{"compound": "rhombohedral SnCd3SeTe3", "space_group": "R3m", "method": "HSE06 hybrid DFT", "density [g cm⁻³]": 5.313, "mean nearest-neighbour (NN) spacing [Å]": 2.824, "unit-cell edge length a [Å]": 4.546, "lattice parameter c [Å]": 48.07, "average distance from the Sn site to its 4 nearest neighbors [Å]": 3.066}
{"compound": "hexagonal BaZnBO3F", "space_group": "P-6", "method": "r2SCAN+rVV10", "density [g cm⁻³]": 4.95, "energy relative to competing phases [meV/atom]": 8, "cohesive energy [eV per atom]": 5.66}